Sc4RhCu2Al (R-3m) by r2SCAN meta-GGA (remark: metallic, and in good metals electrons carry most of the heat) => bulk/shear modulus ratio 2.30, longitudinal wave speed cL 5.56 km/s, shear-wave speed cs 2.92 km/s, average acoustic velocity 3.26 km/s, Debye temperature 374 K, minimum phonon thermal conductivity 0.94 W m-1 K-1
ordered Hf0.5Zr0.5Sb0.5As0.5 (No. 187) by r2SCAN meta-GGA (remark: metallic, and in good metals electrons carry most of the heat) => bulk/shear modulus ratio 1.82, longitudinal wave speed cL 4.80 km/s, shear-wave speed cs 2.70 km/s, average acoustic velocity 3.01 km/s, Debye temperature 319 K, minimum phonon thermal conductivity 0.72 W m-1 K-1
C7H5Cl2NS (P21/c) by r2SCAN+rVV10 => electron effective mass for density of states calculations 5.1 m₀, 300 K effective density of conduction-band states NC 2.9e+20 per cm³, gap to the next-higher conduction band 0.00 eV, hole effective mass 6.2 m₀, density-of-states mass md* for holes 7.6 m₀, 300 K effective density of valence-band states NV 5.2e+20 per cm³
α-Al2O3 (R-3c), B on Al's site, in the growth that favours it most by r2SCAN with HSE06 band edges => midgap formation energy 2.17 eV
Fe3Co2Ga3 (R3m) by r2SCAN + SOC => spin part of the magnetisation 1.20 T
InAuPtSr (No. 160) by r2SCAN meta-GGA => ⟨V_Bader⟩(Sr) 19.8 Å^3, ⟨V_Bader⟩(Pt) 28.7 Å^3, ⟨V_Bader⟩(Au) 28.9 Å^3, ⟨V_Bader⟩(In) 21.3 Å^3
ThAsSe (No. 129) by r2SCAN meta-GGA => NN As–As separation 2.93 Å, minimum Th–As interatomic distance 3.05 Å, minimum Th–Se interatomic distance 3.07 Å
SbP5 (Cm) by r2SCAN+rVV10 => NN P–P separation 2.22 Å, minimum Sb–P interatomic distance 2.54 Å
FeSbTe (P2/m) by r2SCAN meta-GGA => minimum Fe–Te interatomic distance 2.54 Å, minimum Fe–Sb interatomic distance 2.60 Å
Zn3Sr2O5 (No. 71), holes by HSE06 + SOC => Seebeck coefficient at 900 K and a carrier concentration of 1e+18 cm⁻³ 730 μV/K, Seebeck coefficient at 900 K and a carrier concentration of 1e+19 cm⁻³ 531 μV/K, Seebeck coefficient at 900 K and a carrier concentration of 1e+20 cm⁻³ 333 μV/K, Seebeck coefficient at 900 K and a carrier concentration of 1e+21 cm⁻³ 138 μV/K
Y2C in contact with c-BN (110) by r2SCAN meta-GGA => specific interfacial energy 2.16 J/m2
SnNi2LaGe (No. 129) by r2SCAN meta-GGA => Ge 4p electron count per atom (filled states) 3.1, mean energy of the filled germanium 4p states measured from the Fermi level -3.04 eV
cubic MgAg (110)/orthorhombic Ag2GeS3 (100) interface by r2SCAN+rVV10 with HSE06 band edges (remark: this method failed a lab check: a barrier's change between two metals on one substrate) => n-type Schottky barrier 0.22 eV, p-type Schottky barrier 1.40 eV
PdTi5 (No. 65) by DFT-LDA => density of states N(E) averaged over approximately EF ± 0.2 eV 1.407 states/eV per atom
Mg3SrSiN4 (No. 88), Mg-on-Sr antisite defect, in the growth that favours it most by r2SCAN with HSE06 band edges => formation energy E_f of the defect with charge 0 for a Fermi level at the top of the valence band 1.27 eV, formation energy E_f of the defect with charge -1 for a Fermi level at the top of the valence band 4.86 eV, formation energy E_f of the defect with charge -2 for a Fermi level at the top of the valence band 8.89 eV
glassy Si0.75B0.25O0.732N0.762 by r2SCAN+rVV10 (remark: a learned potential made the glass) => harmonic lattice specific heat CV at 500 K 1.01 J g⁻¹ K⁻¹, harmonic lattice specific heat CV at 600 K 1.09 J g⁻¹ K⁻¹
ZrSn2O6 (P-31m) by r2SCAN meta-GGA => lattice thermal conductivity along the most conductive direction at 300 K (BTE, r2SCAN) 17.68 W m-1 K-1
Cmc21 SrBi2Ta2O9(100) on P-3m1 BaMg2As2(0001) by r2SCAN+rVV10 => interfacial work of separation 1.40 J/m2, minimum atom–atom distance between film and substrate 1.96 Å, interfacial dipole 1.14 eV
Al3BN4 (No. 8), B 1s core level, reference: ZrB2, in space group 191 by r2SCAN meta-GGA => VBM-referenced binding energy (BE) 189.40 eV, core-level binding energy shift 1.50 eV, core-level shift in the initial-state approximation 0.06 eV, final-state screening contribution to the chemical shift 1.43 eV
Sn2GeSeTe2 (P3m1) by DFT-LDA => calculated max. energy gap near EF 0.372 eV, calculated electronic gap between occupied and empty levels 0.372 eV
VLi2OF4 (No. 9) by r2SCAN+U => atomic volume 10.2 Å³/atom
CuAgF3 (No. 14) by r2SCAN meta-GGA => heat of formation -1.57 eV/atom
anti-CdI2-type Ta2C by r2SCAN meta-GGA => width of the energy window where the principal components of Re ε differ in sign 0.00 eV, chroma 3, L* 75.7, color coordinate a* 0.00, color coordinate b* 3, smallest eigenvalue of the plasma frequency tensor 3.72 eV
Pd2Ti4La (No. 136) by r2SCAN meta-GGA => maximum local magnetic moment 0.48 Bohr magnetons, saturation magnetization 0.00 T, absolute value of the spin polarization at EF 0.00 %, FM stabilisation energy against the most favourable competing order -16 meV per magnetic atom
Ga4Au8Ca (No. 139) by r2SCAN meta-GGA => Drude plasma frequency 6.02 eV, square root of the mean-square Fermi velocity 9.28 ×10⁵ m/s, electrical resistivity times electron MFP 13.1 ×10⁻¹⁶ Ω m², lowest free-carrier plasma energy 5.66 eV, maximum Drude plasma frequency 6.69 eV, ρ × λ (best axis) 10.8 ×10⁻¹⁶ Ω m²
Cr6CaS8 (No. 148) by r2SCAN meta-GGA => 11 component of the elastic stiffness tensor in Voigt notation 85.5 GPa, 12 component of the elastic stiffness tensor in Voigt notation 27.3 GPa, 13 component of the elastic stiffness tensor in Voigt notation 40.9 GPa, 33 component of the elastic stiffness tensor in Voigt notation 153 GPa, 44 component of the elastic stiffness tensor in Voigt notation 34.2 GPa, 14 component of the elastic stiffness tensor in Voigt notation 11.9 GPa
CrPS4 (No. 2), at 300 K by r2SCAN+rVV10 => percentage ratio of third-order to harmonic forces under classical thermal sampling 16, four-phonon share of heat-carrying phonon scattering in per cent 10, off-diagonal contribution to lattice thermal conductivity in percent 1
Mg2As2S4BrCl (Cm), on the lattice of Mg2Sb2S4BrCl by r2SCAN meta-GGA => average nearest-neighbor distance 2.409 Å, mean distance between the As site and its first-shell neighbors 2.551 Å
KThPt2Sb2 (P-3m1) by r2SCAN+rVV10 => average Bader charge of K 0.78 e, average Bader charge of Th 2.06 e, average Bader charge of Pt -1.29 e, average Bader charge of Sb -0.13 e
Ba4Au3In (Pmm2) by r2SCAN meta-GGA => Ba 5d projected DOS at the Fermi level (states/eV per Ba atom) 0.76, Au 5d projected DOS at the Fermi level (states/eV per Au atom) 0.035, In 5s projected DOS at the Fermi level (states/eV per In atom) 0.030, In 5p projected DOS at the Fermi level (states/eV per In atom) 0.80
PdPtRhCr (No. 99) by MACE-MPA-0 (machine-learned potential) => Voigt–Reuss–Hill shear modulus 95.19 GPa, E_VRH 248.4 GPa, ν (Hill average) 0.305, polycrystalline longitudinal sound velocity 5.068 km/s, transverse elastic wave velocity in the polycrystal 2.686 km/s, Debye temperature (elastic) 367.7 K
Fe7Mn (No. 225) by SevenNet-l3i5 (machine-learned potential) => lowest q = 0 optical phonon frequency ν_opt (minus sign if imaginary) -118.5 cm-1